r2SCAN meta-GGA gives the (001) facet of YFe2Ge2 in I4/mmm (outermost layer Y, subsurface Ge and, on the other side, outermost layer Ge, subsurface 2 Fe) a mean E_surf of 1.67 J/m2 and a half the trace of the mean surface stress tensor (tensile positive) of 0.2 N/m.

r2SCAN meta-GGA gives the (001) surface of PrSc3(BO3)4 in C2/c (ending in 2 O over Sc and, on the other side, ending in O over O and B) a mean E_surf of 0.95 J/m2, an offset of occupied surface levels above the VB edge of 0.77 eV and a half the trace of the mean surface stress tensor (tensile positive) of 1.4 N/m.

r2SCAN+rVV10 predicts that the (001) facet of C18H10Cl8CuF4N2S2 in P-1 (outermost layer H, subsurface H (out of CH), C (out of CuC2), C (out of CH), N, C, C (out of CCl) and H and, on the other side, outermost layer Cl (out of CCl), subsurface H, H (out of CH), CuC (out of CuC2), C (out of CH), N and C) has a mean E_surf of 0.26 J/m2, an unoccupied surface-state position below the conduction band edge of 0.91 eV and a half the trace of the mean surface stress tensor (tensile positive) of 0.0 N/m.

r2SCAN meta-GGA predicts that the (112) facet of WMoNiB2 in Imm2 (outermost layer B, subsurface Mo and, on the other side, outermost layer B, subsurface W) has a mean E_surf of 3.14 J/m2 and a half the trace of the mean surface stress tensor (tensile positive) of 4.4 N/m.

r2SCAN meta-GGA gives the (112) facet of SrZn2AlGe in Imm2 (outermost layer Zn, subsurface SrZnAl and, on the other side, outermost layer Ge, subsurface SrZnAl) a mean E_surf of 0.88 J/m2 and a half the trace of the mean surface stress tensor (tensile positive) of 1.1 N/m.

r2SCAN meta-GGA gives the (111) surface of Mn2RuSi in F-43m (ending in half a plane of Mn over Si and, on the other side, ending in half a plane of Mn over Mn and Ru) a mean E_surf of 1.82 J/m2 and a half the trace of the mean surface stress tensor (tensile positive) of 1.9 N/m.

r2SCAN meta-GGA predicts that the (001) facet of Ti3SnC in Cmcm (outermost layer Ti, subsurface C and, on the other side, outermost layer TiSn, subsurface Ti) has a mean E_surf of 2.01 J/m2 and a half the trace of the mean surface stress tensor (tensile positive) of 3.0 N/m.

r2SCAN meta-GGA gives the (100) facet of Y3ScAg4 in P4/mmm (outermost layer Y3Sc, subsurface 4 Ag and, on the other side, outermost layer 4 Ag, subsurface Y3Sc) a mean E_surf of 1.30 J/m2 and a half the trace of the mean surface stress tensor (tensile positive) of 0.8 N/m.

r2SCAN meta-GGA predicts that the (210) facet of Mg2NiRh5B2 in P4/mbm (outermost layer Mg, subsurface Mg and NiRh3 and, on the other side, outermost layer Rh2B2, subsurface Rh) has a mean E_surf of 2.08 J/m2 and a half the trace of the mean surface stress tensor (tensile positive) of 1.4 N/m.

r2SCAN meta-GGA gives the (110) facet of Cu2FeSiSe4 in I-42m (outermost layer Se, subsurface 2 Cu and, on the other side, outermost layer FeSiSe2, subsurface Se) a mean E_surf of 0.57 J/m2, an offset of occupied surface levels above the VB edge of 0.16 eV, an unoccupied surface-state position below the conduction band edge of 0.29 eV and a half the trace of the mean surface stress tensor (tensile positive) of 0.4 N/m.

r2SCAN meta-GGA gives the (01-12) facet of CaBi2PdO6 in R3 (outermost layer 2 O, subsurface Ca and, on the other side, outermost layer O, subsurface O and 2 Bi) a mean E_surf of 0.58 J/m2, an unoccupied surface-state position below the conduction band edge of 0.98 eV and a half the trace of the mean surface stress tensor (tensile positive) of 0.9 N/m.

r2SCAN meta-GGA gives the (0001) surface of MnPdSi in P-62m (ending in Pd3Si2 over Mn3Si and, on the other side, ending in Mn3Si over Pd3Si2) a mean E_surf of 1.74 J/m2 and a half the trace of the mean surface stress tensor (tensile positive) of 0.3 N/m.